Compound  Symmetry  Functional  Result
Cu4SbSn  F-43m  r2SCAN  E_hull 167 meV per atom; crystal binding energy relative to isolated atoms 3.40 eV/atom; DOS at the Fermi level 0.28 per eV per atom; unenhanced Sommerfeld coefficient γ 3.96 mJ/(mol K²); D_calc 8.77 g cm⁻³; E_form (SOC) 0.165 eV/atom
I2La4PdPt  P2/m  r2SCAN+rVV10  E_hull 1 meV per atom; crystal binding energy relative to isolated atoms 5.00 eV/atom; DOS at the Fermi level 0.88 per eV per atom; unenhanced Sommerfeld coefficient γ 16.56 mJ/(mol K²); D_calc 7.07 g cm⁻³; E_form (SOC) -1.189 eV/atom
SrAgBi2  I4/mmm  r2SCAN+rVV10  E_hull 58 meV per atom; crystal binding energy relative to isolated atoms 3.04 eV/atom; DOS at the Fermi level 0.56 per eV per atom; unenhanced Sommerfeld coefficient γ 5.28 mJ/(mol K²); D_calc 8.81 g cm⁻³; E_form (SOC) -0.507 eV/atom
As4NiPd2  C2/m  r2SCAN  E_hull 83 meV per atom; crystal binding energy relative to isolated atoms 3.74 eV/atom; DOS at the Fermi level 0.38 per eV per atom; unenhanced Sommerfeld coefficient γ 6.30 mJ/(mol K²); D_calc 8.08 g cm⁻³
Ag4Br7Rb  Immm  r2SCAN+rVV10  E_hull 10 meV per atom; crystal binding energy relative to isolated atoms 2.65 eV/atom; DOS at the Fermi level 0.43 per eV per atom; unenhanced Sommerfeld coefficient γ 12.0 mJ/(mol K²); D_calc 5.45 g cm⁻³
PdPtCu2  R3m  r2SCAN  E_hull 31 meV per atom; crystal binding energy relative to isolated atoms 4.52 eV/atom; DOS at the Fermi level 0.41 per eV per atom; unenhanced Sommerfeld coefficient γ 3.88 mJ/(mol K²); D_calc 13.17 g cm⁻³; E_form (SOC) -0.119 eV/atom
KIr2GeP  I4mm  r2SCAN  E_hull 0.0 meV per atom; crystal binding energy relative to isolated atoms 5.08 eV/atom; DOS at the Fermi level 0.23 per eV per atom; unenhanced Sommerfeld coefficient γ 2.70 mJ/(mol K²); D_calc 8.17 g cm⁻³; E_form (SOC) -0.580 eV/atom
C2Ga2MnTi3  P3m1  r2SCAN  E_hull 101 meV per atom; crystal binding energy relative to isolated atoms 5.43 eV/atom; DOS at the Fermi level 0.56 per eV per atom; unenhanced Sommerfeld coefficient γ 10.64 mJ/(mol K²); D_calc 5.77 g cm⁻³